Simulation summary

r²SCAN+rVV10 gives Cr substituting for Sn in Ba3Sn2O7 [I4/mmm] (1 in 4) a M_tot per cell of 2 μB and a highest spin magnetic moment among all atomic sites of 1.770 μB.
HSE06 hybrid DFT predicts that orthorhombic BaGeSe2 [Pbcm, No. 57] has a calculated Eg of 2.1 eV.
HSE06 hybrid DFT gives triclinic C26H18N8O6 [P-1, No. 2] a calculated Eg of 1.7 eV.
r²SCAN+rVV10 predicts that C6H5AsN2S2 [P-1] has a nearest-neighbour C–H distance of 1.08 Å, a closest C–C contact distance of 1.39 Å, a nearest-neighbour N–S distance of 1.55 Å and a nearest-neighbour As–N distance of 1.87 Å.
HSE12s gives tetragonal intermetallic VCuAu2 [I-4m2, No. 119] (remark: not the ground state) a calculated Eg of 0.0 eV.
r²SCAN+rVV10 gives Tl2MnZr2S6 [C2/m] a VB1–VB2 splitting in the spin channel of the VBM of 0.01 eV.
r²SCAN+rVV10 with HSE06 band edges predicts that TiAl(101) on ZrO2(001) (tetragonal zirconia structure) has an n-type Schottky barrier of 0.914 eV.
r2SCAN meta-GGA gives monoclinic Na2Er2O(BO3)2 [P2_1/c, No. 14] (temp. 300 K) a lattice thermal conductivity along the a axis of 1.2 W/m-K, a lattice thermal conductivity κl in the b direction of 1.8 W/m-K and a lattice thermal conductivity along the c axis of 1.7 W/m-K.
SevenNet-l3i5+D3(BJ) (machine-learned potential) predicts that rhombohedral scandium lutetium oxide ScLuO3 [R-3c, No. 167] has a c44 of 52.61 GPa, a VRH Poisson's ratio of 0.365, a polycrystalline P-wave velocity of 5.308 km s⁻¹, a transverse acoustic velocity vT in polycrystalline form of 2.448 km s⁻¹ and a Debye temperature ΘD from the average sound velocity of 348.4 K.
a dielectric-dependent hybrid + spin-orbit coupling predicts that PbTiO3/Ba0.5Pb0.5TiO3, pseudomorphic on PbTiO3(001) (remark: this method failed a lab check: barrier for electrons) has an electron barrier from PbTiO3 into Ba0.5Pb0.5TiO3 of -0.051 eV.
r2SCAN meta-GGA gives cubic niobium molybdenum carbide Nb3Mo2C [P4_132, No. 213] a calculated Eg of 0.0 eV.
r²SCAN+rVV10 gives Ba2NiP2 [C2/m] an elastic modulus c46 of 5.7 GPa.
r2SCAN meta-GGA predicts that Ba5B4O10F2 [C2/c] (at 300 K) has a median vg (heat carriers) of 2.0 km s⁻¹.
r²SCAN+rVV10 predicts that amorphous Se0.52As0.39Ge0.09 (remark: a learned potential made the glass) has an average Born effective charge of As of 1.08 e, an average Born effective charge of Ge of 2.39 e and an average Born effective charge of Se of -1.22 e.
r2SCAN meta-GGA predicts that tetragonal intermetallic SrMg12 [I4/mmm, No. 139] has an elastic modulus c11 of 80.1 GPa, an elastic modulus c12 of 8.5 GPa, an elastic modulus c13 of 19.6 GPa, an elastic modulus c33 of 64.6 GPa, an elastic modulus c44 of 23.2 GPa and an elastic modulus c66 of 20.9 GPa.
r²SCAN + spin-orbit coupling predicts that orthorhombic hafnium tin sulfide HfSnS3 [Pnma, No. 62] (remark: The undoped crystal's own electrons and holes change the coefficient by 10 μV/K or more up to 10¹⁸ per cm³ at 900 K, and the second set's often at heavier doping and lower temperature too. Those values hang on the gap, and on giving electrons and holes the same relaxation time. r2SCAN usually makes a gap too narrow. HSE06 gives these bands a gap of 1.67 eV) has a σ/τ at zero doping and T = 600 K of 4e-05 ×10¹⁸ per Ω m s and a σ/τ at zero doping and T = 900 K of 0.0041 ×10¹⁸ per Ω m s.
r2SCAN meta-GGA gives Lu2BiO2 [I4/mmm] a bismuth 6p occupation number per atom of 3.7, an occupied Bi 6p band center relative to the Fermi level of -2.22 eV, an oxygen 2p occupation number per atom of 4.9 and an occupied O 2p band center relative to the Fermi level of -5.24 eV.
r2SCAN meta-GGA predicts that monoclinic lithium copper neptunium selenide Li2CuNpSe4 [P2/m, No. 10] has an energy above the convex hull of 94 meV atom⁻¹, an atomization energy per atom of 3.82 eV/atom and a theoretical density of 6.20 g/cc.
r²SCAN, intrinsic part, bands filled at 300 K gives tetragonal palladium germanide Pd8Ge [I4/mmm, No. 139] a r2SCAN spin Hall conductivity with spin polarization parallel to the spin current of 93 ħ/e S/cm and a spin-Hall conductivity (SHC) at the r²SCAN level of 621 ħ/e S/cm.
r²SCAN+U gives tetragonal FeGeMoO6 [P4_2nm, No. 102] a mean Fe Bader volume of 7.5 Å³, a mean Ge Bader volume of 6.1 Å³, a mean Mo Bader volume of 9.3 Å³ and a mean O Bader volume of 11.6 Å³.
r²SCAN+rVV10 gives triclinic C7H11KO9S [P-1, No. 2] a ΔE(VB1–VB2) of 0.07 eV.
r2SCAN meta-GGA predicts that CaRhTeO6 [P312] has a Vzz(Ca) of -1.48 ×10²¹ V/m², an electric field gradient asymmetry η at the calcium nucleus of 0.18, a magnitude of e²qQ/h at the Ca site of 1.46 MHz, a max. NQR freq. (Ca) of 0.311 MHz, a Vzz(Rh) of -17.5 ×10²¹ V/m² and an electric field gradient asymmetry η at the rhodium nucleus of 0.07.
r2SCAN meta-GGA gives orthorhombic intermetallic Ni4RuZn5 [Pmmm, No. 47] an elastic modulus c44 of 128 GPa, an elastic modulus c55 of 95.3 GPa and an elastic modulus c66 of 121 GPa.
r²SCAN+rVV10 gives monoclinic LaAgGeTe3 [P2_1/m, No. 11] an electron effective mass along [010] of 0.41 m_e, an electron effective mass at 16° from the normal to the bc plane of 0.50 m_e and an effective electron mass at 16° to the c direction of 0.69 m_e.
r²SCAN + spin-orbit coupling predicts that mobile holes (h⁺) in monoclinic hafnium titanium oxide HfTi2O6 [C2/m, No. 12] has a S (600 K, doping 1e+18 cm⁻³) of 825 μV/K, a S (600 K, doping 1e+19 cm⁻³) of 627 μV/K, a S (600 K, doping 1e+20 cm⁻³) of 431 μV/K and a S (600 K, doping 1e+21 cm⁻³) of 248 μV/K.
r2SCAN meta-GGA predicts that Li2GeS3 [Cmc21] has a formation energy from the elements of -1.0 eV/atom.
r²SCAN with HSE06's shift gives amorphous S0.56Te0.3Si0.14 (remark: a learned potential made the glass) a n (λ = 1550 nm) of 2.901.
EV93 predicts that tetragonal intermetallic NbNi2Al5 [I4/mmm, No. 139] has a D(E) averaged from about 0.2 eV below to about 0.2 eV above EF of 0.290 states/eV per atom.
r²SCAN+rVV10 predicts that pilsenite (Bi4Te3) has a R(450 nm) of 75 %, a R(550 nm) of 73 %, a R(633 nm) of 69 % and a R(650 nm) of 68 %.
r²SCAN+rVV10 gives monoclinic Y6Sb3AsSe2 [C2/m, No. 12] an atomic volume of 27 Å³ per atom.
r2SCAN meta-GGA predicts that an interstitial N atom in monoclinic lanthanum magnesium niobium oxide La2MgNbO6 [P2_1/c, No. 14] has a change in the cell's net magnetic moment due to a single nitrogen interstitial of -3 μB.
r²SCAN+rVV10 gives rhombohedral yttrium iridium telluride Y2IrTe [R3m, No. 160] a plasma frequency of 3.27 eV, a root mean square (RMS) electron velocity on the Fermi surface of 4.00 ×10⁵ m/s, a resistivity–mean free path product (ρλ) of 20.4 ×10⁻¹⁶ Ω m², a minimum plasma frequency of 3.09 eV, a ħω_p (max) of 3.35 eV and a ρλ product along the best axis of 17.2 ×10⁻¹⁶ Ω m².